First-principles data

protactinium selenide PaSe [C2/m, no. 12] by DFT (r2SCAN) → magnetic moment 0.00 μB per formula unit
CeNi5Sb3 [Cmcm] by DFT (r2SCAN) (remark: the magnetic order is undecided) → magnetic moment 1.36 μB per formula unit
Cs4CrP2Te [P2/m] by r2SCAN+rVV10 → magnetic moment 0.00 μB per formula unit
sodium thallium telluride Na6TlTe2 [P3m1, no. 156] by r2SCAN+rVV10 → magnetic moment 0.00 μB per formula unit
nickel germanide Ni5Ge3 [P-62m, no. 189] by DFT (r2SCAN) → magnetic moment 0.00 μB per formula unit
strontium rhodium antimonide SrRh2Sb2 [I4/mmm, no. 139] by DFT (r2SCAN) → magnetic moment 0.91 μB per formula unit
Sc-Mg-Tc compound Sc3Mg2Tc [Cmmm, no. 65] by DFT (r2SCAN) → magnetic moment 0.00 μB per formula unit
Ti-Ga compound Ti2Ga [P63/mmc, no. 194] by HSE06+D3 → magnetic moment 0.8 μB per formula unit
barium rhodium oxide BaRh3O6 [C2/m, no. 12] by r2SCAN+rVV10 (remark: the magnetic order is undecided) → magnetic moment 0.99 μB per formula unit
lead ruthenium oxide PbRuO4 [Cmmm, no. 65] by DFT-PBE → magnetic moment 0.00 μB per formula unit
hafnium thallium sulfide Hf2Tl2S [P-3m1, no. 164] by DFT (r2SCAN) → magnetic moment 0.00 μB per formula unit
Mn-Co-Al-In compound MnCo4Al2In [Pmmm, no. 47] by AM05 (remark: another spin order may be lower) → magnetic moment 4.48 μB per formula unit